## TlBiPa₂O₈ (I-4)
r²SCAN shifted to the HSE06 gap results
calculated absorption onset relative to the band gap: 1.06 eV
lowest photon energy with direct absorption coefficient α_dir ≥ 10 μm⁻¹: 3.80 eV
linear absorption coefficient (direct transitions, 589 nm): 0.00 per μm
maximum theoretical PV efficiency for a 0.5-micrometer-thick absorber (direct absorption only): 0.7 %

## Ca3GaP3 (Pnma)
r²SCAN shifted to the HSE06 gap results
calculated absorption onset relative to the band gap: 0.49 eV
lowest photon energy with direct absorption coefficient α_dir ≥ 10 μm⁻¹: 2.72 eV
linear absorption coefficient (direct transitions, 589 nm): 2.5 per μm
maximum theoretical PV efficiency for a 0.5-micrometer-thick absorber (direct absorption only): 19.4 %

## RbMgBi (P4/nmm)
r²SCAN+rVV10 shifted to the HSE06 gap results
calculated absorption onset relative to the band gap: 0.14 eV
lowest photon energy with direct absorption coefficient α_dir ≥ 10 μm⁻¹: 2.26 eV
linear absorption coefficient (direct transitions, 589 nm): 7.5 per μm
maximum theoretical PV efficiency for a 0.5-micrometer-thick absorber (direct absorption only): 26.0 %

## BaP₂ (C2/m)
r²SCAN+rVV10 shifted to the HSE06 gap results
calculated absorption onset relative to the band gap: 0.20 eV
maximum theoretical PV efficiency for a 0.5-micrometer-thick absorber (direct absorption only): 8.2 %

## SnGeS2 (Pmn21)
r²SCAN+rVV10 shifted to the HSE06 gap results
calculated absorption onset relative to the band gap: 0.53 eV
lowest photon energy with direct absorption coefficient α_dir ≥ 10 μm⁻¹: 2.25 eV
linear absorption coefficient (direct transitions, 589 nm): 8.7 per μm
maximum theoretical PV efficiency for a 0.5-micrometer-thick absorber (direct absorption only): 17.0 %

## Li₄BiMnO₆ (C2)
r²SCAN+U shifted to the HSE06 gap results
calculated absorption onset relative to the band gap: 0.35 eV
lowest photon energy with direct absorption coefficient α_dir ≥ 10 μm⁻¹: 4.24 eV
linear absorption coefficient (direct transitions, 589 nm): 0.00 per μm
maximum theoretical PV efficiency for a 0.5-micrometer-thick absorber (direct absorption only): 7.3 %

## TlPdH₂F₈ (P-1)
r²SCAN+rVV10 shifted to the HSE06 gap results
calculated absorption onset relative to the band gap: 0.25 eV
lowest photon energy with direct absorption coefficient α_dir ≥ 10 μm⁻¹: 2.98 eV
linear absorption coefficient (direct transitions, 589 nm): 0.00 per μm
maximum theoretical PV efficiency for a 0.5-micrometer-thick absorber (direct absorption only): 6.0 %

## SrCeTcN₄ (P2₁/m)
r²SCAN shifted to the HSE06 gap results
calculated absorption onset relative to the band gap: 0.12 eV
lowest photon energy with direct absorption coefficient α_dir ≥ 10 μm⁻¹: 1.97 eV
linear absorption coefficient (direct transitions, 589 nm): 12 per μm
maximum theoretical PV efficiency for a 0.5-micrometer-thick absorber (direct absorption only): 22.9 %

## Mn₃OF₈ (P-1)
r²SCAN+U shifted to the HSE06 gap results
calculated absorption onset relative to the band gap: 0.06 eV
lowest photon energy with direct absorption coefficient α_dir ≥ 10 μm⁻¹: 2.94 eV
linear absorption coefficient (direct transitions, 589 nm): 4.0 per μm
maximum theoretical PV efficiency for a 0.5-micrometer-thick absorber (direct absorption only): 20.4 %

## HgAl₂Te₃Se (P1)
r²SCAN+rVV10 shifted to the HSE06 gap results
calculated absorption onset relative to the band gap: 0.09 eV
lowest photon energy with direct absorption coefficient α_dir ≥ 10 μm⁻¹: 2.73 eV
linear absorption coefficient (direct transitions, 589 nm): 1.4 per μm
maximum theoretical PV efficiency for a 0.5-micrometer-thick absorber (direct absorption only): 20.1 %

## Rb₂PdTe₂ (Immm)
r²SCAN+rVV10 shifted to the HSE06 gap results
calculated absorption onset relative to the band gap: 1.09 eV
lowest photon energy with direct absorption coefficient α_dir ≥ 10 μm⁻¹: 2.30 eV
linear absorption coefficient (direct transitions, 589 nm): 0.30 per μm
maximum theoretical PV efficiency for a 0.5-micrometer-thick absorber (direct absorption only): 8.1 %

## Rb2VBrCl6 (C2)
r²SCAN+rVV10 shifted to the HSE06 gap results
calculated absorption onset relative to the band gap: 0.03 eV
lowest photon energy with direct absorption coefficient α_dir ≥ 10 μm⁻¹: 2.73 eV
linear absorption coefficient (direct transitions, 589 nm): 0.00 per μm
maximum theoretical PV efficiency for a 0.5-micrometer-thick absorber (direct absorption only): 8.8 %

## LaAsS3 (P21/m)
r²SCAN shifted to the HSE06 gap results
calculated absorption onset relative to the band gap: 0.44 eV
lowest photon energy with direct absorption coefficient α_dir ≥ 10 μm⁻¹: 3.04 eV
linear absorption coefficient (direct transitions, 589 nm): 0.00 per μm
maximum theoretical PV efficiency for a 0.5-micrometer-thick absorber (direct absorption only): 7.2 %

## Rb₃OI (P6₃/mmc)
r²SCAN+rVV10 shifted to the HSE06 gap results
calculated absorption onset relative to the band gap: 0.09 eV
lowest photon energy with direct absorption coefficient α_dir ≥ 10 μm⁻¹: 4.30 eV
linear absorption coefficient (direct transitions, 589 nm): 1.9 per μm
maximum theoretical PV efficiency for a 0.5-micrometer-thick absorber (direct absorption only): 20.6 %

## Rb₂LaNpSe₄ (P2/m)
r²SCAN+rVV10 shifted to the HSE06 gap results
calculated absorption onset relative to the band gap: 0.01 eV
lowest photon energy with direct absorption coefficient α_dir ≥ 10 μm⁻¹: 2.58 eV
linear absorption coefficient (direct transitions, 589 nm): 2.7 per μm
maximum theoretical PV efficiency for a 0.5-micrometer-thick absorber (direct absorption only): 26.4 %

## BaRuCl₆ (C2/c)
r²SCAN+rVV10 shifted to the HSE06 gap results
calculated absorption onset relative to the band gap: 0.06 eV
lowest photon energy with direct absorption coefficient α_dir ≥ 10 μm⁻¹: 2.89 eV
linear absorption coefficient (direct transitions, 589 nm): 2.7 per μm
maximum theoretical PV efficiency for a 0.5-micrometer-thick absorber (direct absorption only): 15.0 %

## LiCaNpN₃ (P2₁/m)
r²SCAN shifted to the HSE06 gap results
calculated absorption onset relative to the band gap: 0.11 eV
linear absorption coefficient (direct transitions, 589 nm): 0.00 per μm
maximum theoretical PV efficiency for a 0.5-micrometer-thick absorber (direct absorption only): 11.4 %

## C₇H₅N₅O₃ (Pnma)
r²SCAN+rVV10 shifted to the HSE06 gap results
calculated absorption onset relative to the band gap: 0.00 eV
lowest photon energy with direct absorption coefficient α_dir ≥ 10 μm⁻¹: 2.52 eV
linear absorption coefficient (direct transitions, 589 nm): 0.00 per μm
maximum theoretical PV efficiency for a 0.5-micrometer-thick absorber (direct absorption only): 13.2 %

## K₂Ho₂PaS₆ (C2/m)
r²SCAN+rVV10 shifted to the HSE06 gap results
remark: 4f levels left out
calculated absorption onset relative to the band gap: 0.04 eV
lowest photon energy with direct absorption coefficient α_dir ≥ 10 μm⁻¹: 4.71 eV
linear absorption coefficient (direct transitions, 589 nm): 4.7 per μm
maximum theoretical PV efficiency for a 0.5-micrometer-thick absorber (direct absorption only): 18.8 %

## TlFeVSe₃ (P2₁/m)
r²SCAN shifted to the HSE06 gap results
calculated absorption onset relative to the band gap: 0.09 eV
lowest photon energy with direct absorption coefficient α_dir ≥ 10 μm⁻¹: 1.32 eV
linear absorption coefficient (direct transitions, 589 nm): 17 per μm
maximum theoretical PV efficiency for a 0.5-micrometer-thick absorber (direct absorption only): 23.8 %

## MgGa₂TeSe₃ (P1)
r²SCAN+rVV10 shifted to the HSE06 gap results
calculated absorption onset relative to the band gap: 0.12 eV
lowest photon energy with direct absorption coefficient α_dir ≥ 10 μm⁻¹: 3.27 eV
linear absorption coefficient (direct transitions, 589 nm): 0.00 per μm
maximum theoretical PV efficiency for a 0.5-micrometer-thick absorber (direct absorption only): 8.1 %

## Li₂V₂(PO₄)₃ (P2₁/c)
r²SCAN+U shifted to the HSE06 gap results
calculated absorption onset relative to the band gap: 0.03 eV
lowest photon energy with direct absorption coefficient α_dir ≥ 10 μm⁻¹: 1.70 eV
linear absorption coefficient (direct transitions, 589 nm): 12 per μm
maximum theoretical PV efficiency for a 0.5-micrometer-thick absorber (direct absorption only): 22.6 %

## La₂BiCuS₅ (Pnma)
r²SCAN shifted to the HSE06 gap results
calculated absorption onset relative to the band gap: 0.25 eV
lowest photon energy with direct absorption coefficient α_dir ≥ 10 μm⁻¹: 2.61 eV
linear absorption coefficient (direct transitions, 589 nm): 1.0 per μm
maximum theoretical PV efficiency for a 0.5-micrometer-thick absorber (direct absorption only): 20.0 %

## Tl₃La₂UTe₆ (C2/m)
r²SCAN+rVV10 shifted to the HSE06 gap results
calculated absorption onset relative to the band gap: 0.03 eV
lowest photon energy with direct absorption coefficient α_dir ≥ 10 μm⁻¹: 3.12 eV
linear absorption coefficient (direct transitions, 589 nm): 3.2 per μm
maximum theoretical PV efficiency for a 0.5-micrometer-thick absorber (direct absorption only): 32.3 %

## Sr₂GeTe₂S₂ (P2₁/m)
r²SCAN+rVV10 shifted to the HSE06 gap results
calculated absorption onset relative to the band gap: 0.88 eV
lowest photon energy with direct absorption coefficient α_dir ≥ 10 μm⁻¹: 2.33 eV
linear absorption coefficient (direct transitions, 589 nm): 2.0 per μm
maximum theoretical PV efficiency for a 0.5-micrometer-thick absorber (direct absorption only): 14.6 %

## BaGa2As2 (P21/c)
r²SCAN+rVV10 shifted to the HSE06 gap results
calculated absorption onset relative to the band gap: 0.22 eV
lowest photon energy with direct absorption coefficient α_dir ≥ 10 μm⁻¹: 2.16 eV
linear absorption coefficient (direct transitions, 589 nm): 6.7 per μm
maximum theoretical PV efficiency for a 0.5-micrometer-thick absorber (direct absorption only): 21.7 %

## Ag₂PdPt₃S₈ (P2/m)
r²SCAN shifted to the HSE06 gap results
calculated absorption onset relative to the band gap: 0.37 eV
lowest photon energy with direct absorption coefficient α_dir ≥ 10 μm⁻¹: 1.47 eV
linear absorption coefficient (direct transitions, 589 nm): 39 per μm
maximum theoretical PV efficiency for a 0.5-micrometer-thick absorber (direct absorption only): 18.8 %

## hexagonal antiperovskite Ba₃BiN
r²SCAN+rVV10 shifted to the HSE06 gap results
calculated absorption onset relative to the band gap: 0.19 eV
lowest photon energy with direct absorption coefficient α_dir ≥ 10 μm⁻¹: 1.92 eV
linear absorption coefficient (direct transitions, 589 nm): 15 per μm
maximum theoretical PV efficiency for a 0.5-micrometer-thick absorber (direct absorption only): 26.3 %

## ordered NiPSe₁.₅S₁.₅ (P1)
r²SCAN+rVV10 shifted to the HSE06 gap results
calculated absorption onset relative to the band gap: 0.03 eV
lowest photon energy with direct absorption coefficient α_dir ≥ 10 μm⁻¹: 2.79 eV
linear absorption coefficient (direct transitions, 589 nm): 0.00 per μm
maximum theoretical PV efficiency for a 0.5-micrometer-thick absorber (direct absorption only): 8.9 %

## CsLuNb₆Cl₁₈ (P-31c)
r²SCAN shifted to the HSE06 gap results
calculated absorption onset relative to the band gap: 0.00 eV
lowest photon energy with direct absorption coefficient α_dir ≥ 10 μm⁻¹: 1.48 eV
linear absorption coefficient (direct transitions, 589 nm): 0.00 per μm
maximum theoretical PV efficiency for a 0.5-micrometer-thick absorber (direct absorption only): 19.5 %

## FrF5 (C2/c)
r²SCAN shifted to the HSE06 gap results
calculated absorption onset relative to the band gap: 0.10 eV
lowest photon energy with direct absorption coefficient α_dir ≥ 10 μm⁻¹: 2.59 eV
linear absorption coefficient (direct transitions, 589 nm): 0.00 per μm
maximum theoretical PV efficiency for a 0.5-micrometer-thick absorber (direct absorption only): 13.3 %

## Cs₂K₂HgBi₂ (R-3m)
r²SCAN+rVV10 shifted to the HSE06 gap results
calculated absorption onset relative to the band gap: 0.61 eV
lowest photon energy with direct absorption coefficient α_dir ≥ 10 μm⁻¹: 2.01 eV
linear absorption coefficient (direct transitions, 589 nm): 14 per μm
maximum theoretical PV efficiency for a 0.5-micrometer-thick absorber (direct absorption only): 18.2 %